First-principles data

When NF3 (Fd-3, No. 203) (element: F) is calculated with BSE on r2SCAN, the Bethe-Salpeter exciton binding energy Eb of the first F 1s absorption peak is 9.2 eV and the F K-edge XLD is 0.00 Mb.